Computed values

## Mo4SSeTe6 (P3m1)
rev-vdW-DF2 results
unit cell volume: 284.0 Å³
number of formula units Z: 1

## cesium tetrabromomanganate(II) (Cs$_2$MnBr$_4$) (I4/mmm)
HSE06 results
remark: not the ground state
unit cell volume (14 atoms): 532.7 Å³

## SnGe (Fmmm)
PBE results
unit cell volume: 384.5 Å³
number of formula units Z: 8

## Sn$_2$HgPbSeS$_3$ (Cm)
PBEsol results
unit cell volume (Z = 2): 388.1 Å³

## WC-type tantalum mononitride
revTPSS results
unit cell volume (2 atoms): 21.57 Å³

## K$_3$CuAg$_2$C$_6$ (potassium copper silver carbide) (C2/m)
PET-MAD-S 1.6+D3(BJ) (machine-learned potential) results
unit cell volume: 545.6 Å³
number of formula units Z: 2

## intermetallic Hf$_3$Zn$_2$Ga (P-3m1)
PBEsol results
unit cell volume (6 atoms): 104.7 Å³

## In2AlGaNSb3 (Pmm2)
PET-OMat-S (machine-learned potential) results
unit cell volume: 218.2 Å³
number of atoms in the cell: 8

## GeSiC2 (R3m)
rev-vdW-DF2 results
unit cell volume (hexagonal axes): 140.6 Å³
number of atoms in the cell: 12

## caesium borohydride (CsBH$_4$) (F-43m)
PET-MAD-S 1.6 (machine-learned potential) results
unit cell volume (Z = 4): 395.3 Å³

## Cd2ZrTiO6 (R3)
MACE-MPA-0 (machine-learned potential) results
unit cell volume (hexagonal axes): 400.7 Å³
number of atoms in the cell: 30
volume per atom: 13.36 Å³

## intermetallic MoMnZnAl$_9$ (P-6m2)
MACE-MPA-0 (machine-learned potential) results
unit cell volume: 192.2 Å³
number of atoms in the cell: 12